Calculated properties

| Crystal | Space group | Functional | Result |
|---|---|---|---|
| Li4GaF7 | F-43m | r²SCAN shifted to the HSE06 gap | zero-frequency electronic refractive index 1.34; ε∞ 1.81; refractive index at 589 nm 1.35; Abbe no. 110; direct-transition absorption onset at α = 1 × 10⁴ cm⁻¹ 9.05 eV; computed onset–gap separation (E_onset − E_gap) 0.29 eV |
| Ca2Ge3 | Cmcm | r²SCAN | orbital-resolved DOS at EF for Ca 3d (eV⁻¹ per Ca atom) 0.25; orbital-resolved DOS at EF for Ge 4s (eV⁻¹ per Ge atom) 0.072; orbital-resolved DOS at EF for Ge 4p (eV⁻¹ per Ge atom) 0.30 |